We ran r2SCAN + SOC on silver scandium chromium oxide (AgScCr₂O₈) in I4̄m2 (remark: The undoped crystal's own electrons and holes change the coefficient by 10 μV/K or more up to 10¹⁸ per cm³ at 600 K and up to 10¹⁹ at 900 K, and the second set's often at heavier doping and lower temperature too. Those values, of which some even have their sign reversed, hang on the gap, and on giving electrons and holes the same relaxation time. r2SCAN usually makes a gap too narrow. HSE06 gives these bands a gap of 1.73 eV) and found that its undoped carriers of each sign (600 K) is 1.1e+17 per cm³ and its undoped carriers of each sign (900 K) is 3.3e+18 per cm³.

When indium zirconium telluride (InZrTe) in P4/nmm is calculated with MACE-MPA-0 (machine-learned potential) (remark: doubtful: it relaxed to a cell whose proportions differ from the given one's by over 8%), the volume is 28.3 Å³ per atom.

When Mg on Y's site in Y3InO6 in R-3 is calculated with r2SCAN with HSE06 band edges (remark: further charges may be stable), the transition level above valence band (0/-1) is 1.19 eV and the transition level below conduction band (0/-1) is 4.01 eV.

When V2Pt6B in Fm-3m is calculated with SevenNet-l3i5 (machine-learned potential) (remark: without LO-TO splitting), the highest zone-center phonon is 544 cm⁻¹.

When Zr₂PdZn₆ intermetallic in P3̄m1 is calculated with DFT (r2SCAN), the plasma frequency is 3.37 eV, the rms Fermi velocity is 3.66 ×10⁵ m/s, the resistivity times mean free path is 17.7 ×10⁻¹⁶ Ω m², the lowest plasma frequency is 3.06 eV, the highest plasma frequency is 3.93 eV and the resistivity times mean free path along best axis is 14.0 ×10⁻¹⁶ Ω m².

We ran PET-OMat-S (machine-learned potential) on CrFeCoSn intermetallic in F4̄3m (remark: without LO-TO splitting) and found that its highest zone-center phonon is 238 cm⁻¹.

When Ge2MoO5 in P21/c is calculated with DFT (r2SCAN), the volume is 16.9 Å³ per atom.

We ran PET-OMAD-S (machine-learned potential) on Ti2Pt9In in P4/mmm and found that its volume is 15.2 Å³ per atom.

When indium telluride (In₃Te₄) in R3̄m is calculated with PBEsol + SOC, the superconducting gap is 0.027 meV, the London penetration depth is 73 nm, the coherence length is 4100 nm, the Sommerfeld coefficient with phonon enhancement is 5.0 mJ/(K² mol of formula units), the states of both spins at Fermi level is 0.21 per eV per atom and the plasma energy is 3.2 eV.

When Ta4Au in I4/m is calculated with SOGGA11, the density of states within about 0.2 eV of the Fermi level is 0.897 states/eV per atom.

We ran DFT (r2SCAN) on NbZnAl intermetallic in Imma and found that its states at the Fermi level per eV per atom of its element (Nb 4d) is 0.26, its states at the Fermi level per eV per atom of its element (Zn 3d) is 0.005 and its states at the Fermi level per eV per atom of its element (Al 3p) is 0.046.

When NaCdAsO4 in Pnma is calculated with hybrid DFT (HSE06), the computed band gap is 4.06 eV.

We ran r2SCAN+D3(BJ) on C16H8F6O6S2 in P-1 (at 1.5 GPa) (remark: doubtful) and found that its hole mass (harmonic mean over directions) is 2.104 m_e.

We ran r2SCAN+U+rVV10 on alpha-vanadyl sulfate (T = 300 K) and found that its median speed (heat carriers along the worst direction) is 2.0 km/s and its median lifetime (heat carriers along the worst direction) is 6.8 ps.

We ran DFT (r2SCAN) on Ti₆CrCo₅ intermetallic in Cmmm and found that its log moment slope with log volume is 2.98 and its hydrostatic bulk modulus is 161 GPa.

When cubic barium metaplumbate is calculated with DFT (PBEsol), the density of states within about 0.4 eV of the Fermi level is 0.468 states/eV per atom.